DFT results

When tetragonal Ag$_2$ZnGeTe$_4$ (I$\bar{4}$, No. 82) is calculated with Boltzmann equation in r2SCAN+rVV10, the ratio of the best direction's lattice thermal conductivity to the worst's at 300 K by the Boltzmann equation in r2SCAN is 1.06, the lattice thermal conductivity in its worst direction at 300 K by the Boltzmann equation in r2SCAN is 1.18 W/(m K), the mean width of the phonons, as a share of their frequency, in r2SCAN with dispersion forces at 300 K is 4.0 % and the mean lattice thermal conductivity at 300 K by the Boltzmann equation in r2SCAN is 1.23 W/(m K).